At the r2SCAN+rVV10 with HSE06 band edges level, antimony-site carbon in cubic GaAl3Sb4 in P-43m (in the growth that favours it most) shows a formation energy with Fermi level at valence band top (charge 0) of 2.32 eV and a formation energy with Fermi level at valence band top (charge -1) of 2.37 eV.

According to r2SCAN with HSE06 band edges, a lithium self-interstitial in orthorhombic Li2MgBr4 in Cmmm (in the growth that favours it most) (remark: further charges may be stable) has a formation energy with Fermi level at valence band top (charge +1) of -3.56 eV.

At the r2SCAN with HSE06 band edges level, Ni on Cu's site in Cu2CdSiS4 in Pmn21 (in the growth that favours it most) shows a formation energy with Fermi level at valence band top (charge +1) of -0.26 eV, a formation energy with Fermi level at valence band top (charge 0) of 0.56 eV and a formation energy with Fermi level at valence band top (charge -1) of 2.56 eV.

According to r2SCAN with HSE06 band edges, tin-site iron in orthorhombic ZnSn2O5 in Cmcm (in the growth that favours it most) (remark: further charges may be stable) has a formation energy with Fermi level at valence band top (charge +1) of 0.00 eV, a formation energy with Fermi level at valence band top (charge 0) of 0.92 eV and a formation energy with Fermi level at valence band top (charge -1) of 2.56 eV.

According to r2SCAN with HSE06 band edges, Co on Ta's site in monoclinic LaTaO4 in P21/c (in the growth that favours it most) has a formation energy with Fermi level at valence band top (charge +3) of -0.77 eV, a formation energy with Fermi level at valence band top (charge +2) of 0.74 eV, a formation energy with Fermi level at valence band top (charge +1) of 1.75 eV, a formation energy with Fermi level at valence band top (charge 0) of 2.86 eV, a formation energy with Fermi level at valence band top (charge -1) of 4.18 eV and a formation energy with Fermi level at valence band top (charge -2) of 6.21 eV.

According to r2SCAN with HSE06 band edges, a missing aluminum atom in tetragonal AgZn2AlSe4 in I-42m (in the growth that favours it most) (remark: further charges may be stable) has a formation energy with Fermi level at valence band top (charge +1) of 1.54 eV, a formation energy with Fermi level at valence band top (charge 0) of 2.08 eV, a formation energy with Fermi level at valence band top (charge -1) of 2.86 eV, a formation energy with Fermi level at valence band top (charge -2) of 4.15 eV and a formation energy with Fermi level at valence band top (charge -3) of 5.99 eV.

At the r2SCAN+rVV10 with HSE06 band edges level, interstitial Mg in α-GeTe in R3m (in the growth that favours it most) (remark: further charges may be stable) shows a formation energy with Fermi level at valence band top (charge +2) of 1.76 eV, a formation energy with Fermi level at valence band top (charge +1) of 2.48 eV and a formation energy with Fermi level at valence band top (charge 0) of 3.21 eV.

According to r2SCAN+rVV10 with HSE06 band edges, selenium-site fluorine in monoclinic Li2SnSe3 in Cc (site 4a at 0.29 0.42 0.9, in the growth that favours it most) has a formation energy with Fermi level at valence band top (charge +1) of 0.49 eV, a formation energy with Fermi level at valence band top (charge 0) of 1.26 eV and a formation energy with Fermi level at valence band top (charge -1) of 2.55 eV.

At the r2SCAN with HSE06 band edges level, yttrium-site samarium in tetragonal Y4Si2O7S3 in I41/amd (site 16h at 0 0.01 0.34, in the growth that favours it most) shows a formation energy with Fermi level at valence band top (charge 0) of 0.03 eV.

According to r2SCAN with HSE06 band edges, neodymium-site magnesium in tetragonal NdBi2O4I in P4/mmm (in the growth that favours it most) (remark: further charges may be stable) has a formation energy with Fermi level at valence band top (charge +1) of 2.40 eV and a formation energy with Fermi level at valence band top (charge -1) of 2.89 eV.

At the r2SCAN with HSE06 band edges level, a missing niobium atom in half-Heusler NbRuSb in F-43m (in the growth that favours it most) shows a formation energy with Fermi level at valence band top (charge +3) of 2.51 eV, a formation energy with Fermi level at valence band top (charge +2) of 2.00 eV, a formation energy with Fermi level at valence band top (charge +1) of 1.59 eV, a formation energy with Fermi level at valence band top (charge 0) of 2.32 eV, a formation energy with Fermi level at valence band top (charge -1) of 3.03 eV and a formation energy with Fermi level at valence band top (charge -2) of 3.73 eV.

At the r2SCAN with HSE06 band edges level, Ga vacancy in Ag2GaBSe4 in I-4 (in the growth that favours it most) shows a formation energy with Fermi level at valence band top (charge +3) of 1.32 eV, a formation energy with Fermi level at valence band top (charge +2) of 1.18 eV, a formation energy with Fermi level at valence band top (charge 0) of 1.47 eV, a formation energy with Fermi level at valence band top (charge -2) of 3.30 eV and a formation energy with Fermi level at valence band top (charge -3) of 4.21 eV.

According to r2SCAN+rVV10 with HSE06 band edges, a missing tellurium atom in orthorhombic HgCd2Te2Se in Cmc21 (in the growth that favours it most) (remark: further charges may be stable) has a formation energy with Fermi level at valence band top (charge +2) of 0.68 eV and a formation energy with Fermi level at valence band top (charge 0) of 1.56 eV.

At the r2SCAN+rVV10 with HSE06 band edges level, F on Te's site in ScSb3Te6 in R-3m (site 9e at 0.5 0 0, in the growth that favours it most) shows a formation energy with Fermi level at valence band top (charge +1) of 1.32 eV and a formation energy with Fermi level at valence band top (charge -1) of 2.58 eV.

At the r2SCAN with HSE06 band edges level, Al on Ti's site in Ruddlesden–Popper Sr3Ti2O7 in I4/mmm (in the growth that favours it most) shows a formation energy with Fermi level at valence band top (charge -1) of 1.54 eV.

At the r2SCAN with HSE06 band edges level, O vacancy in BaSiO3 in R-3m (site 18h at 0.14 0.86 0.56, in the growth that favours it most) (remark: further charges may be stable) shows a formation energy with Fermi level at valence band top (charge +2) of -5.71 eV, a formation energy with Fermi level at valence band top (charge +1) of -2.06 eV and a formation energy with Fermi level at valence band top (charge 0) of 1.69 eV.